Calculated properties

A sheet of Hf2SeTe3 (Pm) (2 layers) was studied in rVV10, where its cleavage energy E_cl equals 0.42 J/m². In₉Pd₄Tb₁₁ (Cmmm, no. 65) was studied in r2SCAN, where its volume per atom equals 24.6 Å³/atom. Within r2SCAN, Bi₂NiZr₆ (P6̄2m, no. 189) is found to have a CIELAB lightness L* of 76, a CIELAB a* of 1, a b* (CIELAB color) of 4 and a C*_ab of 5. Within r²SCAN+rVV10, Cl₈LiNpSn₂ (P1̄, no. 2) is found to have a Np magnetic moment of 3.68 μ_B. Within r2SCAN, Ag₃O₁₂Rh₄Sr (Im3̄, no. 204) is found to have an oxygen electric field gradient (EFG) asymmetry parameter of 0.13, an O quadrupolar coupling constant C_Q (absolute value) of 9.00 MHz and a max. NQR freq. (O) of 2.69 MHz. In2Al2SbAs3 (Cmmm) was studied in PBEsol, where its calculated E_g equals 0.00 eV. Within r2SCAN, Mn₆P₄Sc (P6̄m2, no. 187) is found to have a magnetic moment per atom of 0.00 μB/atom. Within r²SCAN+U, FeMoO4 (Cmmm) is found to have a shear modulus of 106 GPa and a Young's modulus (Y) of 274 GPa. Within r2SCAN, Cd₂Eu (Imma, no. 74) is found to have an average Bader volume of Eu of 23.4 Å³ and an average Bader volume of Cd of 29.4 Å³. A (310) slab of AlGa₂N₃ (Cmc2₁, no. 36) was studied in r2SCAN, where its specific surface energy equals 2.04 J/m². Within r²SCAN+rVV10 with HSE06 band edges, KNdS₂ (R3̄m, no. 166) is found to have a p-type pinning energy E_pin(p) − E_VBM of 0.60 eV and an n-type doping limit below the CBM of -0.45 eV. Ni₂Si₄Zr₃ (C2/m, no. 12) was studied in r2SCAN, where its per-atom electron population of the occupied Zr(4d) states equals 3.2, its centroid of the occupied Zr 4d PDOS (E_F = 0) equals -2.63 eV, its per-atom electron population of the occupied Ni(3d) states equals 8.9, its centroid of the occupied Ni 3d PDOS (E_F = 0) equals -2.55 eV, its per-atom electron population of the occupied Si(3p) states equals 3.0 and its centroid of the occupied Si 3p PDOS (E_F = 0) equals -3.92 eV.